Computed values

HSE06 hybrid DFT predicts that tetragonal MgAs2 [I4_122] has a cell volume (Z = 4) of 290.0 Å³ and a volume per atom of 24.17 Å³.
r2SCAN+rVV10 gives monoclinic Np3CdRb2S8 [Cm] a unit-cell volume (Z = 2) of 883.4 Å³ and a volume per atom of 31.55 Å³.